{"compound": "monoclinic Pb2OSe", "space_group": "C2/c", "method": "DFT-r2SCAN", "average volume per atom [Å3/atom]": 24.8}
{"compound": "(010) orthorhombic MgZnSiO4 surface", "space_group": "Pnma", "method": "DFT-r2SCAN", "specific surface energy [J m-2]": 1.19}
{"compound": "tetragonal HfNi15Al4", "space_group": "P4/mmm", "method": "DFT-r2SCAN", "average volume per atom [Å3/atom]": 11.3}
{"compound": "CaPbCdO2Br2", "space_group": "Cm", "method": "DFT-HSE06", "E_f [eV/atom]": -1.64}
{"compound": "orthorhombic BaMg2O3", "space_group": "Immm", "system": "(010) plane strained biaxially by -0.75%", "method": "DFT-PBEsol", "strain energy Es [meV atom⁻¹]": 1.001, "mean in-plane stress (negative in compression) [GPa]": -1.567}
{"compound": "orthorhombic B4AlSb3As2", "space_group": "Imm2", "system": "+1.5% uniaxial deformation along [001]", "method": "PET-MAD-S 1.6 (machine-learned potential)", "remark": "without LO-TO splitting", "ω_max(Γ) [cm^-1]": 628}
{"compound": "monoclinic La8CoRuRh2", "space_group": "P2/m", "method": "DFT-r2SCAN", "resistivity–mean free path product along the worst axis [×10⁻¹⁶ Ω m²]": 34.5}
{"compound": "tetragonal La3GeN", "space_group": "P4/mbm", "method": "r2SCAN+rVV10", "abs(CQ) for N [MHz]": 0.437, "highest NQR transition frequency for N [MHz]": 0.328}
{"compound": "cubic GdPdBi", "space_group": "F-43m", "method": "DFT-r2SCAN", "B0 [GPa]": 84}
{"compound": "hexagonal Sr2Zn2Sb2O", "space_group": "P6_3/mmc", "system": "for T = 300 K", "method": "DFT-r2SCAN", "phonon thermal conductivity (κph) [W/(m·K)]": 3.5, "kL (no isotope scattering) [W/(m·K)]": 3.5, "κL at 100 nm grain size [W/(m·K)]": 2.7, "lattice thermal diffusivity [mm²/s]": 2.2, "ρc_v [MJ/(m³ K)]": 1.62, "heat-capacity-weighted anharmonic phonon linewidth as a percentage of frequency": 1.9}
{"compound": "monoclinic Sc4CSe", "space_group": "C2/c", "method": "DFT-r2SCAN", "number of 3d electrons per scandium atom in filled states": 1.8, "Sc 3d-band center vs. EF (occupied states) [eV]": -1.75, "number of 2p electrons per carbon atom in filled states": 3.5, "C 2p-band center vs. EF (occupied states) [eV]": -2.63, "number of 4p electrons per selenium atom in filled states": 4.7, "Se 4p-band center vs. EF (occupied states) [eV]": -4.91}
{"compound": "orthorhombic Fr2CrVS4", "space_group": "Fddd", "method": "r2SCAN+rVV10", "number of 3d electrons per chromium atom in filled states": 4.9, "VBM-referenced center of mass of the occupied Cr 3d partial DOS [eV]": -2.22, "number of 3d electrons per vanadium atom in filled states": 3.7, "VBM-referenced center of mass of the occupied V 3d partial DOS [eV]": -2.67, "number of 3p electrons per sulfur atom in filled states": 4.8, "VBM-referenced center of mass of the occupied S 3p partial DOS [eV]": -3.31}